Simulation summary

r2SCAN meta-GGA run on Y2O2(CN2) in P63/mmc finished: unit cell volume (Z = 2) = 194.9 Å³